Computed values

- P1 Pd1 S1 [P2_13]: r2SCAN conventional cell volume 200.8 Å³, number of formula units Z 4
- beta-Ga2Se3 [Cc]: optB86b-vdW unit cell volume 500.2 Å³, number of atoms in the cell 20
- Fe1 Hf1 S5 Zr1 [P2_1/m]: r2SCAN+rVV10 cell volume V 655.0 Å³, number of formula units Z 4
- Bi4As2Te3 [P-3m1]: rev-vdW-DF2 volume of the unit cell (9 atoms) 281.4 Å³
- Ca1 Co3 Cu5 [Imm2]: r2SCAN cell volume V 1691 Å³, number of formula units Z 14
- GeBrCl2 [C2/c]: r2SCAN+rVV10 unit cell volume (Z = 4) 399.0 Å³, volume per atom 24.94 Å³
- Hf3 In1 N1 [Cmcm]: r2SCAN unit cell volume (20 atoms) 353.8 Å³
- Nb6 Pb1 Se8 [P-3]: r2SCAN+rVV10 volume of the unit cell (15 atoms) 304.8 Å³
- Ag1 Cl4 Li3 [R3m]: HSE06 volume of the conventional unit cell (hexagonal axes) 533.1 Å³, number of formula units Z 3, volume per atom 22.21 Å³
- Bi2 Ge3 S6 [R3m]: r2SCAN+rVV10 unit cell volume (hexagonal axes, 33 atoms) 758.8 Å³
- NaLiCl2 [P4/mmm]: PBEsol cell volume V 77.32 Å³, number of formula units Z 1
- C1 P2 V4 [Pbam]: r2SCAN volume of the conventional unit cell 168.8 Å³, number of formula units Z 2
- Al1 Ca1 Cl4 F2 In1 [C2]: optPBE-vdW cell volume V (Z = 2) 446.7 Å³, volume per atom 24.82 Å³
- As2 Ca1 O6 [P-31m]: r2SCAN unit cell volume (Z = 1) 103.4 Å³, volume per atom 11.49 Å³
- Bi2 F8 Hg1 [C2/m]: r2SCAN cell volume V (22 atoms) 341.3 Å³
- ZnTe [F-43m]: AFQMC volume of the unit cell 225.7 Å³, number of formula units Z 4
- Ni1 Pd1 Si1 [P6_3/mmc]: revPBE unit cell volume (6 atoms) 77.81 Å³, volume per atom 12.97 Å³
- S2 Sb2 Se1 [R-3m]: HSE06+D3 volume of the conventional unit cell (hexagonal axes, Z = 3) 380.4 Å³
- TiMoAl2 [P4/mmm]: BLYP unit cell volume (Z = 1) 65.03 Å³
- Ta1 W5 [Cmmm]: r2SCAN cell volume V (12 atoms) 194.9 Å³
- Co1 F3 Li2 O1 [P4_1]: r2SCAN+U unit cell volume (Z = 4) 283.9 Å³, volume per atom 10.14 Å³
- Fr2 H3 Rb1 [I4/mmm]: r2SCAN+rVV10 unit-cell volume (Z = 2) 368.5 Å³
- hexagonal BiPO4 [P3121]: r2SCAN volume of the unit cell 275.0 Å³, number of atoms in the cell 18
- YbPd2 [Fd-3m]: PET-OMat-S (machine-learned potential) volume of the unit cell 445.0 Å³, number of formula units Z 8
- As1 Ga6 P5 [P3m1]: WC volume of the unit cell (Z = 1) 251.6 Å³
- Ir1 La1 P1 Rh1 Sn1 [P4/nmm]: r2SCAN unit-cell volume (Z = 2) 188.5 Å³
- Cl5 Cs2 I1 Si1 [I4mm]: PET-MAD-S 1.6+D3(BJ) (machine-learned potential) conventional cell volume 562.3 Å³, number of formula units Z 2, volume per atom 31.24 Å³
- Cl4 O1 W1 [I4]: rev-vdW-DF2 cell volume (12 atoms) 277.4 Å³
- Sc2 Se3 [R-3]: LDA volume of the conventional unit cell (hexagonal axes) 690.8 Å³, number of atoms in the cell 30, volume per atom 23.03 Å³
- Au3Al [Immm]: PET-OMat-S (machine-learned potential) cell volume 137.9 Å³, number of atoms in the cell 8
- Co2 Ga1 Hf2 In1 Ir2 [P-4m2]: PET-OMat-S (machine-learned potential) cell volume 125.9 Å³, number of formula units Z 1, volume per atom 15.74 Å³
- As1 Pb2 Pd3 [Cmc2_1]: r2SCAN cell volume (Z = 4) 483.6 Å³, volume per atom 20.15 Å³